Simulation summary

In2Rh3V in P4/mmm; r2SCAN meta-GGA; quadrupole coupling size (In) 97.7 MHz; highest NQR line (In) 16.3 MHz
ordered Sn0.25Ge0.75 in Imm2; r2SCAN meta-GGA; lattice constant a 4.164 Å; lattice constant b 13.73 Å; lattice constant c 7.213 Å; density 5.421 g/cm³; mean distance to the nearest neighbour 2.513 Å; shortest distance between two atoms other than H 2.480 Å
Sr2NiSn6 in Amm2; r2SCAN meta-GGA; field gradient Vzz (Ni) -3.64 ×10²¹ V/m²; field gradient's asymmetry (Ni) 0.33; quadrupole coupling size (Ni) 14.3 MHz; highest NQR line (Ni) 7.26 MHz
BeZnO2 in I-42d; HSE06 with spin-orbit coupling; inversion energy by HSE06 (negative if inverted) 4.55 eV; band gap by HSE06 with spin-orbit coupling 4.55 eV; topological band gap by HSE06 0.00 eV
ordered Sn0.2Ge0.8Se0.4Te0.6(11-20) in R3m, 8.3-Å-thick slab; HSE06 hybrid DFT; surface electron affinity 3.9 eV
Cs2Co3S4 in Ibam; HSE06 hybrid DFT; theoretical band gap 2.6 eV
In2RuFeSc2 in Amm2, +2.4% [100] uniaxial strain; SOGGA; lowest optical phonon at the zone centre (negative if imaginary) 108.5 cm⁻¹
Ag2MgF8 in P21/c; r2SCAN meta-GGA; shear modulus 18.3 GPa; Young's modulus 46.2 GPa; Poisson ratio 0.27; density 4.45 g/cm³; hydrostatic bulk modulus 31.4 GPa; universal anisotropy index 2.6
gupeiite (Fe3Si); r2SCAN meta-GGA; density of states within about 0.4 eV of the Fermi level 0.744 states/eV per atom; spin polarisation near the Fermi level -42.61 %; largest spin moment on one atom 2.654 μB; vs experiment: ordered moment = 2.3 μB (DO3, for Fe, B site, neutron diffraction)
TiNBr in R-3m, -2% [11-20] uniaxial strain; r²SCAN+D3(BJ) (remark: without LO-TO splitting); top optical phonon 640 cm-1
BiMgSr2P in Cmc2_1, electrons in the conduction band; r²SCAN+SOC (remark: The undoped crystal's own electrons and holes change the coefficient by 10 μV/K or more up to 10¹⁸ per cm³ at 900 K, and the second set's often at heavier doping and lower temperature too. Those values hang on the gap, and on giving electrons and holes the same relaxation time. r2SCAN usually makes a gap too narrow. HSE06 gives these bands a gap of 0.95 eV); Seebeck coefficient at 300 K (doping 1e+18 per cm³) -395 μV/K; Seebeck coefficient at 300 K (doping 1e+19 per cm³) -205 μV/K; Seebeck coefficient at 300 K (doping 1e+20 per cm³) -65 μV/K; Seebeck coefficient at 300 K (doping 1e+21 per cm³) -24 μV/K
NiY3Se2 in Immm; r2SCAN meta-GGA; volume 24 Å³/atom
NiCo2Se4 in Fd-3m; r2SCAN meta-GGA; unscreened plasma energy of free electrons 2.43 eV; lowest plasmon 21.03 eV; sunlight absorbed by an opaque piece 48 %; daylight through a 10 nm film 26 %; mean interband ε2 from 800 to 2500 nm 24
FeCa2O3Br in P4/nmm, atomically thin sheet, layer count 1; r²SCAN+rVV10 (remark: not the ground state); cleavage energy 0.3 J/m2
PuAg2BaCl8 in P-1; r²SCAN+U; energy above hull 53 meV/atom; density 4.08 g/cm³
L10-ordered IrMn(001), Ir termination above Mn; r2SCAN meta-GGA; work function 5.2 eV
MoTaMg2O6 in R3; r²SCAN+U; mean phonon frequency (Mg) 318 cm-1; mean phonon frequency (Ta) 178 cm-1; mean phonon frequency (Mo) 232 cm-1; mean phonon frequency (O) 452 cm-1
C6H2Ag2N2O4 in P4_3; r²SCAN+rVV10; mean Bader charge (Ag) 0.69 e; mean Bader charge (C) 0.97 e; mean Bader charge (O) -1.23 e; mean Bader charge (N) -1.28 e; mean Bader charge (H) 0.15 e
tetragonal Ba4As2O(001) on a cubic CaS(100) substrate, coincidence cell 2; r²SCAN+rVV10; work of separation 0.471 J/m²; shortest distance across 3.13 Å; interface dipole -0.265 eV
Na3VO4·3H2O in R3; r2SCAN meta-GGA; elastic constant (C11) 77.4 GPa; elastic constant (C12) 27.3 GPa; elastic constant (C13) 30.1 GPa; elastic constant (C33) 95.8 GPa; elastic constant (C44) 28.4 GPa; elastic constant (C14) 1.9 GPa
sillimanite (Al2SiO5) in Pnma, interstitial Si; HSE06 hybrid DFT; transition level above valence band (+4/+3) 2.68 eV; transition level below conduction band (+4/+3) 4.39 eV; transition level above valence band (+1/0) 4.50 eV; transition level below conduction band (+1/0) 2.57 eV; transition level above valence band (0/-3) 6.31 eV; transition level below conduction band (0/-3) 0.76 eV
Al11RhLa in C2/m; r2SCAN meta-GGA; field gradient Vzz (La) -2.37 ×10²¹ V/m²; field gradient's asymmetry (La) 0.18; quadrupole coupling size (La) 11.8 MHz; highest NQR line (La) 2.52 MHz; field gradient Vzz (Rh) 0.96 ×10²¹ V/m²; field gradient's asymmetry (Rh) 0.04
NpCCl in C2/m; r²SCAN+rVV10; mean Bader basin volume (Np) 19.6 Å³; mean Bader basin volume (C) 12.1 Å³; mean Bader basin volume (Cl) 29.8 Å³
VMgSrF6 in P-31c; r²SCAN+U (remark: without LO-TO splitting); top optical phonon 529 cm-1